First-principles data

Sm$_7$Rh$_3$ (P6$_3$mc, No. 186)
functional: DFT-r2SCAN
calculated density: 8.34 g/cm^3
DOS at the Fermi level: 0.91 per eV per atom

CrCo$_2$B$_4$ (Immm, No. 71)
functional: DFT-PBE
calculated density: 6.60 g/cm^3
ΔE vs. competing phases: 5 meV per atom
atomization energy per atom: 6.00 eV/atom
DOS at the Fermi level: 0.42 per eV per atom

Sc4TaN5 (R-3m)
functional: DFT-r2SCAN
calculated density: 6.43 g/cm^3
ΔE vs. competing phases: 49 meV per atom
atomization energy per atom: 6.81 eV/atom
DOS at the Fermi level: 0.17 per eV per atom

BeWO$_4$ (I4$_1$/a, No. 88), NSP calculation
functional: DFT-r2SCAN
calculated density: 8.43 g/cm^3
atomization energy per atom: 6.23 eV/atom